Calculated properties

According to MACE-MPA-0 (machine-learned potential), CaBiPO6 [P312] has a volume of the conventional unit cell of 114.9 Å³ and a number of formula units Z of 1.
At the PBEsol level, In2GaAlP3Sb [Cm] shows a volume of the conventional unit cell of 395.6 Å³, a number of formula units Z of 2 and a volume per atom of 24.73 Å³.
According to r²SCAN, Ti6MoCo5 [Cmmm] has a volume of the conventional unit cell of 318.9 Å³, a number of atoms in the cell of 24 and a volume per atom of 13.29 Å³.
According to SevenNet-0 (machine-learned potential), Ag5InF8 [I-4] has a volume of the conventional unit cell of 394.3 Å³, a number of atoms in the cell of 28 and a volume per atom of 14.08 Å³.
At the PBEsol level, Pd4Ag2Hg [Immm] shows a volume of the conventional unit cell (14 atoms) of 220.9 Å³.
At the r²SCAN level, Fe2PtPd [P4/mmm] shows a volume of the conventional unit cell (Z = 1) of 55.18 Å³.
At the PBEsol level, Zr4MoPd [P4/mmm] shows a volume of the conventional unit cell (6 atoms) of 115.1 Å³ and a volume per atom of 19.19 Å³.
According to SevenNet-0 (machine-learned potential), ε1-Cu3Ge [Pmmn] has a volume of the conventional unit cell of 102.4 Å³, a number of formula units Z of 2 and a volume per atom of 12.80 Å³.
At the PET-MAD-S 1.6 (machine-learned potential) level, Al4NPAs2 [Amm2] shows a volume of the conventional unit cell (16 atoms) of 298.3 Å³ and a volume per atom of 18.65 Å³.
At the r²SCAN level, ordered Ba0.125Sr0.25Ca0.625 [Pbam] shows a volume of the conventional unit cell (32 atoms) of 1571 Å³ and a volume per atom of 49.10 Å³.
According to PBE, Ti2CSn MAX phase has a volume of the conventional unit cell (8 atoms) of 120.7 Å³ and a volume per atom of 15.09 Å³.
According to r2SCANh, LiLaW2O8 [P-1] has a volume of the conventional unit cell of 319.2 Å³, a number of atoms in the cell of 24 and a volume per atom of 13.30 Å³.